Calculated properties

According to PET-OMat-S (machine-learned potential), Ge5S2Se2Te (R3m) has a volume of the unit cell (hexagonal axes) of 710.4 Å³, a number of formula units Z of 3 and a volume per atom of 23.68 Å³.
At the DFT-LDA level, chalcopyrite copper gallium diselenide (I-42d) shows a volume of the unit cell (16 atoms) of 337.7 Å³.
According to SevenNet-0 (machine-learned potential), WMoO6 (Pmm2) has a volume of the unit cell (8 atoms) of 116.4 Å³.
At the r2SCAN meta-GGA level, Sm2MnTiO6 (P21/c) shows a volume of the unit cell (20 atoms) of 242.0 Å³.
According to PET-OMAD-S (machine-learned potential), monoclinic CSi7 (Pm) has a volume of the unit cell (8 atoms) of 137.2 Å³.
According to PET-OMat-S+D3(BJ) (machine-learned potential), monoclinic Cd2MgSeSTe (Cm) has a volume of the unit cell of 341.5 Å³ and a number of formula units Z of 2.
According to DFT (PBEsol), cubic AuPt3 (Pm-3m) has a volume of the unit cell of 61.71 Å³ and a number of atoms in the cell of 4.
At the MACE-MPA-0 (machine-learned potential) level, hexagonal AgCo (P-6m2) shows a volume of the unit cell of 29.46 Å³ and a number of formula units Z of 1.